Computed values

Q: What does r2SCAN meta-GGA give for LaAu10Zn2 in #69?
A: The reflectance (450 nm) is 51 %, the reflectance (550 nm) is 70 %, the reflectance (633 nm) is 73 % and the reflectance (650 nm) is 74 %.

Task: estimate the GFN1-xTB (tight binding) result for 4H-Ag in P63/mmc (+1% biaxial strain in the (0001) plane) (remark: without LO-TO splitting).
Answer: highest zone-center phonon frequency 169 cm⁻¹

Q: What does r2SCAN+SOC give for BaLaAgS3 in #63 (uniaxial [001] strain of +3%)?
A: The computed smallest direct gap is 2.427 eV.

Task: estimate the r2SCAN+U+rVV10 result for CsTmMnBr6 in #149 (remark: 4f levels left out).
Answer: energy above hull 41 meV/atom, density 4.05 g/cm³ and net moment without 4f moments 5 μB per formula unit

Q: What does HSE06 hybrid DFT give for Cu3Al13O26H10 in #166?
A: The computed least direct gap is 4.00 eV.

Q: What does r2SCAN meta-GGA give for Sr2RuNbO6 in #87?
A: The least plasma energy over polarisations is 2.15 eV, the ratio of the second-greatest to the greatest of the three principal plasma energies is 1, the share of sunlight that a flat surface absorbs is 75 %, the transmittance of daylight through a film 10 nm thick is 57 %, the plasmonic quality −ε1/ε2 at 633 nm is 0.00 and the reflectance at 633 nm is 31 %.

Task: estimate the HSE06 hybrid DFT result for Rb2KLiTe2 in #72.
Answer: computed least direct gap 2.88 eV, computed band gap with spin-orbit coupling 2.64 eV and computed least direct gap with spin-orbit coupling 2.64 eV

Q: What does r2SCAN meta-GGA give for cobalt digermanide (CoGe2) in #64 (biaxially strained by +3% in the (100) plane)?
A: The volume is 15 Å³ per atom.

Task: estimate the r2SCAN+rVV10 result for PbAu2Cl8 in #97.
Answer: mean electron effective mass 0.98 electron masses

Task: estimate the r2SCAN meta-GGA result for barium zincate (BaZnO2) in #63 (biaxially strained by -1% in the (001) plane).
Answer: computed band gap 2.9 eV

Q: What does r2SCAN meta-GGA give for BaMn2As2 in I4/mmm?
A: The elastic constant (C11) is 110 GPa, the elastic constant (C12) is 14.0 GPa, the elastic constant (C13) is 30.2 GPa, the elastic constant (C33) is 80.4 GPa, the elastic constant (C44) is 23.3 GPa and the elastic constant (C66) is 31.7 GPa.

Q: What does r2SCAN with HSE06 band edges give for the Si(111)–TiSi2 interface?
A: The electron barrier is 0.455 eV and the hole barrier is 0.664 eV.
In the lab, TiSi2 on Si shows a Schottky barrier for electrons of 600 meV (n-type Si) and a Schottky barrier for holes of 0.49 eV (p-type Si).

Q: What does HSE06 hybrid DFT give for K6OSI2 in #225?
A: The volume is 36 Å³ per atom.

Q: What does r2SCAN+U give for Cr(OH)F in #19?
A: The net magnetic moment is 0.0 μB per atom.

Task: estimate the r2SCAN+rVV10 result for RbLiPuCl6 in #163.
Answer: nearest neighbours (Li–Cl) 2.56 Å, nearest neighbours (Pu–Cl) 2.60 Å and nearest neighbours (Rb–Cl) 3.23 Å

Task: estimate the B3PW91 result for GeHf2C3 in #156.
Answer: computed smallest direct gap 1.865 eV

Q: What does HSE06 hybrid DFT give for RbNdMnTe3 in #63 (remark: 4f levels left out)?
A: The computed band gap is 2.1 eV.

Q: What does r2SCAN+rVV10 shifted to the HSE06 gap give for Rb2NaP in P63/mmc?
A: The computed onset above band gap is 0.26 eV, the onset of direct absorption at 10 per μm is 2.08 eV, the direct absorption at 589 nm is 11 per μm and the efficiency of an ideal solar cell 0.5 μm thick by direct absorption is 23.4 %.

Q: What does r2SCAN meta-GGA give for AgAl4 in I4/mmm?
A: The unscreened plasma energy of free electrons is 9.20 eV, the least unscreened plasma energy over polarisations is 7.28 eV, the lowest plasmon is 15.35 eV, the plasmonic quality −ε1/ε2 at 633 nm is 0.97, the sunlight absorbed by an opaque piece is 15 % and the daylight through a 10 nm film is 9 %.

Q: What does HSE06, on the structure from r2SCAN+U give for Mn2TiO6 in #58?
A: The electronic permittivity is 7.55.

Task: estimate the r2SCAN+U result for K2AgPuCl6 in #14.
Answer: volume 29 Å³ per atom

Task: estimate the r2SCAN meta-GGA result for calcium silicon nitride (CaSiN2) in #61.
Answer: density 3.33 g/cm³, energy above competing phases 17 meV/atom and cohesive energy 5.51 eV/atom

Q: What does r2SCAN+SOC give for electron carriers in cesium metaphosphate (CsPO3) in #62?
A: The highest power factor over relaxation time (300 K) is 2.9 ×10¹⁰ W/(m K² s), the highest power factor over relaxation time (600 K) is 8.3 ×10¹⁰ W/(m K² s) and the highest power factor over relaxation time (900 K) is 15 ×10¹⁰ W/(m K² s).

Task: estimate the r2SCAN meta-GGA result for NbPd12Cu3 in P4/mmm.
Answer: mean Bader basin volume (Nb) 12.3 Å³, mean Bader basin volume (Pd) 15.4 Å³ and mean Bader basin volume (Cu) 11.4 Å³

Q: What does r2SCAN meta-GGA give for Hf3Ti4Sn2 in #12?
A: The field gradient Vzz (Sn) is 3.88 ×10²¹ V/m² and the field gradient's asymmetry (Sn) is 0.09.

Task: estimate the r2SCAN+rVV10 result for YTiNi in Pnma (on the lattice of ScTiNi).
Answer: density of states within about 0.4 eV of the Fermi level 0.770 states/eV per atom

Q: What does r2SCAN meta-GGA give for Ti5Nb5Mo2 in #12?
A: The states at the Fermi level per eV per atom of its element (Ti 3d) is 1.38, the states at the Fermi level per eV per atom of its element (Nb 4d) is 0.92 and the states at the Fermi level per eV per atom of its element (Mo 4d) is 0.71.

Task: estimate the r2SCAN meta-GGA result for the (100) surface plane of Sr7Ga16CrTe16Se16 in #3.
Answer: surface energy 0.3 J/m²

Q: What does r2SCAN meta-GGA give for Y3InO6 in Ia-3?
A: The density is 5.47 g/cm³, the energy above competing phases is 30 meV/atom and the cohesive energy is 6.52 eV/atom.

Task: estimate the HISS result for the (10-10) surface plane of Zr3Ir2RhGa3 in #189 (6.2 Å thick film).
Answer: density of states within about 0.2 eV of the Fermi level 0.633 states/eV per atom

Q: What does r2SCAN meta-GGA give for BaLu2S4 in Pnma?
A: The shear modulus is 38.9 GPa, the Young's modulus is 98.2 GPa, the Poisson ratio is 0.26, the density is 5.93 g/cm³, the hydrostatic bulk modulus is 68.2 GPa and the universal anisotropy index is 0.07.
When it is measured, the density is 5.99 g/cm³ (CaFe2O4 type, X-ray density).

Q: What does r2SCAN and HSE06 give for RuOF3 in #19?
A: The strongest infrared line is 814 cm-1, the strongest infrared line's intensity is 1186 km/mol, the total infrared intensity is 3401 km/mol and the highest polar longitudinal frequency is 875 cm-1.